cadmium monosulfide (space group I4/m, tetragonal)
functional: HSE
cell volume: 486.2 Å³
number of atoms in the cell: 16
volume per atom: 30.39 Å³

manganese monoarsenide (space group Pnma, orthorhombic)
functional: GGA-PBEsol
cell volume V: 108.4 Å³
number of atoms in the cell: 8

In₂AlGaSe₆ (space group R3m, rhombohedral)
functional: rev-vdW-DF2
unit cell volume (hexagonal axes): 776.3 Å³
number of formula units Z: 3
volume per atom: 25.88 Å³

Y₃Pd₄As₄ (space group Immm, orthorhombic)
functional: HSE
unit cell volume (Z = 2): 425.7 Å³

Bi₃GaO (space group Pm3̄m, cubic)
functional: rMS-RPBEl
volume of the conventional unit cell: 122.1 Å³
number of formula units Z: 1
volume per atom: 24.43 Å³

Pt₄Co₄Ga (space group I4/mmm, tetragonal)
functional: SevenNet-0 (machine-learned potential)
volume of the conventional unit cell (Z = 2): 244.3 Å³

Ti₃Sb₄ (space group I4/mmm, tetragonal)
functional: r²SCAN
unit cell volume: 296.6 Å³
number of atoms in the cell: 14
volume per atom: 21.19 Å³

HfFe₄Ag (space group F4̄3m, cubic)
functional: GGA-PBEsol
unit cell volume: 312.4 Å³
number of formula units Z: 4

zinc-blende indium monophosphide (space group F4̄3m, cubic)
functional: GFN1-xTB (tight binding)
unit cell volume: 213.3 Å³
number of atoms in the cell: 8

In₄P₃Sb (space group Pmm2, orthorhombic)
functional: PET-OMAD-S (machine-learned potential)
volume of the unit cell (8 atoms): 219.4 Å³

Pd₃Ni₃Cd₂ (space group Pmmm, orthorhombic)
functional: r²SCAN+rVV10
cell volume V: 113.3 Å³
number of formula units Z: 1

Co₄Al₃Si (space group R3, rhombohedral)
functional: SevenNet-l3i5 (machine-learned potential)
volume of the unit cell (hexagonal axes): 286.2 Å³
number of atoms in the cell: 24
volume per atom: 11.92 Å³

CdHgTe2 (space group Pmc21)
functional: PET-OMat-S (machine-learned potential)
unit cell volume: 293.4 Å³
number of formula units Z: 2
volume per atom: 36.67 Å³

Mo₂Te₃ (space group C2/c, monoclinic)
functional: r²SCAN+rVV10
cell volume (Z = 24): 3197 Å³

Mo2Sb3BO12 (space group C2/c)
functional: r²SCAN
unit cell volume: 932.4 Å³
number of atoms in the cell: 72

hafnium titanate (space group Cm, monoclinic)
functional: MACE-MPA-0 (machine-learned potential)
unit-cell volume: 157.0 Å³
number of atoms in the cell: 12
volume per atom: 13.09 Å³

CsAu₃Sn (space group Pm3̄m, cubic)
functional: r²SCAN+rVV10
unit-cell volume: 148.7 Å³
number of atoms in the cell: 5
volume per atom: 29.74 Å³

NbPdGa (space group P6₃/mmc, hexagonal)
functional: mBEEF
unit cell volume (6 atoms): 93.07 Å³

In₃GaAlP₅ (space group Cm, monoclinic)
functional: TM
cell volume (20 atoms): 462.5 Å³
volume per atom: 23.12 Å³

LaPt₅ (space group P6/mmm, hexagonal)
functional: GGA-PBEsol
unit cell volume (Z = 1): 109.5 Å³
volume per atom: 18.24 Å³

umangite (Cu₃Se₂)
functional: GGA-PBEsol
unit cell volume: 167.8 Å³
number of formula units Z: 2

KLiSnN₂ (space group P4̄m2, tetragonal)
functional: PET-OMat-S (machine-learned potential)
unit cell volume (5 atoms): 88.09 Å³

Ag₂HgSiSTe₃ (space group Cm, monoclinic)
functional: r²SCAN
unit cell volume (16 atoms): 470.2 Å³

FeRh2Ga3 (space group P4/mmm)
functional: r²SCAN
conventional cell volume: 77.15 Å³
number of formula units Z: 1

HfSnSe₄ (space group Pc, monoclinic)
functional: MACE-MPA-0 (machine-learned potential)
remark: doubtful: it relaxed to a cell whose proportions differ from the given one's by over 8%
unit cell volume: 292.4 Å³
number of atoms in the cell: 12

ScAu2Al (space group Fm-3m)
functional: revTPSS
volume of the unit cell (16 atoms): 277.0 Å³

LaPdAl₁₁ (space group C2/m, monoclinic)
functional: r²SCAN
unit cell volume: 452.7 Å³
number of formula units Z: 2

In₄AlNAs₄ (space group Cm, monoclinic)
functional: r²SCAN
cell volume V (Z = 2): 475.6 Å³

TlOs(PO4)2 (space group P-3)
functional: r²SCAN
unit cell volume: 174.2 Å³
number of formula units Z: 1

germanium ditelluride (space group P2₁/c, monoclinic)
functional: r²SCAN+D4
cell volume (Z = 8): 835.0 Å³

Tl₂In₃Br₃I₂ (space group C2/m, monoclinic)
functional: r²SCAN
cell volume: 787.4 Å³
number of formula units Z: 2

Cu₂HfS₂Se (space group C2/m, monoclinic)
functional: GGA-PBEsol
unit cell volume: 462.2 Å³
number of formula units Z: 4
volume per atom: 19.26 Å³